Calculated properties

C3Nb4P3Zr2 in C2/c was studied in r2SCAN, where its unit-cell volume equals 685.4 Å³ and its number of atoms in the cell equals 48.
Within PBEsol, Ba2P in Pnnm is found to have a unit-cell volume (Z = 2) of 264.5 Å³.
RuSi2 in Fm-3m was studied in PBEsol, where its unit-cell volume (12 atoms) equals 178.6 Å³.
Within LAK, Al5In in P4/mmm is found to have a unit-cell volume of 106.3 Å³ and a number of atoms in the cell of 6.